First-principles data

huntite-type YAB, N-for-O substitution, site 9e at 0.41 0 0.5, in the growth that favours it most by r2SCAN with HSE06 band edges (remark: further charges may be stable) => E_form (EF at midgap) 2.04 eV
stannite Cu2HgSiTe4 (I-42m) by HSE06 + SOC => σaa/τ at zero doping and T = 600 K 0.0094 ×10¹⁸ per Ω m s, σaa/τ at zero doping and T = 900 K 0.15 ×10¹⁸ per Ω m s, intrinsic c-axis conductivity normalised by the relaxation time τ at 600 K 0.0070 ×10¹⁸ per Ω m s, intrinsic c-axis conductivity normalised by the relaxation time τ at 900 K 0.10 ×10¹⁸ per Ω m s
HoIrSi3 (I4mm), electrons by r2SCAN + SOC (remark: The undoped crystal's own electrons and holes change the coefficient by 10 μV/K or more up to 10²¹ per cm³ at 300 K, up to 10²¹ at 600 K and up to 10²¹ at 900 K, and the second set's often at heavier doping and lower temperature too. Those values, of which some even have their sign reversed, hang on the overlap, and on giving electrons and holes the same relaxation time. In the DFT code and without spin-orbit coupling, HSE06 gives these bands no gap) => Seebeck coefficient α for a doping density of 1e+18/cm³ at 600 K 3 uV/K, Seebeck coefficient α for a doping density of 1e+19/cm³ at 600 K 3 uV/K, Seebeck coefficient α for a doping density of 1e+20/cm³ at 600 K 3 uV/K, Seebeck coefficient α for a doping density of 1e+21/cm³ at 600 K 2 uV/K
V2AlC (0001)/hexagonal MoTe2 (0001) by r2SCAN+rVV10 (remark: this method failed a lab check: work of separation) => W_sep 1.76 J/m^2
alpha-terbium(III) sulfide by DFT-r2SCAN => electron DOS effective mass 0.38 m_e, conduction-band effective DOS at room temperature 5.9e+18 cm^-3, CB1–CB2 separation 0.64 eV, hole effective mass 0.85 m_e, hole density-of-states effective mass 2.1 m_e, effective valence band density of states (300 K) 7.9e+19 cm^-3
PrNiZn intermetallic (P-62m, No. 189) by DFT-r2SCAN => compression modulus 81 GPa
Mg3Mn3O4(BO3)2 (P1) by r2SCAN+U => elastic modulus c24 3.8 GPa, elastic modulus c25 -5.0 GPa, elastic modulus c26 2.6 GPa, elastic modulus c34 -1.9 GPa, elastic modulus c35 16.5 GPa, elastic modulus c36 -11.1 GPa
HfNi4Au intermetallic (F-43m, No. 216) by MACE-MPA-0 (machine-learned potential) => compression modulus 200 GPa
CuAgZn4 (P4/mmm) by DFT-r2SCAN => average Bader charge of Cu -0.17 e, average Bader charge of Ag -0.26 e, average Bader charge of Zn 0.11 e
titanium molybdenum nitride (TiMoN) (Imma, No. 74) by DFT-r2SCAN => cell volume per atom 12.0 A^3/atom
ordered SrZnSn0.5Si0.5 (P-6m2, No. 187) by DFT-r2SCAN => shear modulus μ 35.0 GPa, tensile modulus 84.6 GPa, Poisson's ratio σ 0.21, density ρ 4.80 g/cm³, bulk modulus of elasticity 46.1 GPa, A^U 0.42
hafnium disulfide (HfS2) (Fd-3m, No. 227), at 300 K by DFT-r2SCAN => lattice component of thermal conductivity (κl) 5.0 W/(m K), lattice thermal conductivity without isotope scattering 5.0 W/(m K), κL at 100 nm grain size 2.7 W/(m K), phonon thermal diffusivity Dph 3.1 mm²/s, isochoric heat capacity per unit volume 1.62 MJ/(m³ K), anharmonic phonon linewidth as a percentage of phonon frequency (weighted by heat capacity) 2.7
TaCoIr intermetallic (P63/mmc, No. 194) by DFT-r2SCAN (remark: metallic, and in good metals electrons carry most of the heat) => bulk/shear modulus ratio 2.13, longitudinal elastic wave velocity (vl) 5.10 km/s, transverse sound velocity 2.74 km/s, mean sound speed 3.06 km/s, Debye temperature 379 K, minimum lattice contribution to the thermal conductivity 1.0 W/(m K)
palladium copper antimonide (Pd12Cu3Sb4) (P63/m, No. 176), (0001) face by PET-MAD, on structures that it relaxed and DFT didn't (remark: on (0001), next to Pd) => MLIP activation barrier Ea for dissociation of adsorbed H2 at MLIP-optimized geometries 0.09 eV, MLIP transition-state energy for H2 dissociation on MLIP-relaxed structures -0.16 eV
C6N9Pr (Cmcm, No. 63) by DFT-r2SCAN => elastic modulus c44 6.3 GPa, elastic modulus c55 20.1 GPa, elastic modulus c66 15.9 GPa
CsHf2(PO4)3 (R-3c) by DFT-HSE06 => theoretical lowest direct bandgap 7.12 eV, theoretical electronic band gap Eg with SOC included 7.08 eV, theoretical lowest direct bandgap including spin-orbit interaction 7.08 eV
ordered CuIn0.5Ga0.5Te2 (I-4, No. 82), at 8 GPa by PBEsol+U => cell volume per atom 25.1 A^3/atom
ordered Mg0.25Cd0.25Zn0.5O (Cmmm, No. 65), neutral O vacancy (next to 1 Cd, 1 Mg and 4 Zn), 32-atom cell by DD-r2SCANH => theoretical largest eigenvalue gap in the neighborhood of the Fermi level 2.718 eV, theoretical occupied-unoccupied gap 2.718 eV
MoAl4C3 (R3m) by DFT-r2SCAN => density ρ 4.07 g/cm³, formation energy ΔEcp relative to the most competing phases 122 meV per atom, E_coh per atom 5.47 eV/atom, electronic DOS g(EF) 0.03 per eV per atom
Fe13Rh3 (P4/mmm), (102) surface by DFT-r2SCAN => surface energy per unit area 2.55 J/m^2
BaAgSb (10-10)/Mg3NF3 (100) by r2SCAN+rVV10 => W_sep 0.556 J/m^2, shortest nearest-neighbour distance across the interface 2.31 Å, interface dipole Δ 0.569 eV
Al2AsIn4PSb4 (C2, No. 5) by SevenNet-l3i5 (machine-learned potential) => cell volume per atom 31.3 A^3/atom
MgFe5 (F-43m) by DFT-r2SCAN => main component Vzz of the EFG tensor at Mg 0.00 ×10²¹ V/m²
Pt4InSn (Pmc21), (130) surface by DFT-r2SCAN => surface energy per unit area 1.16 J/m^2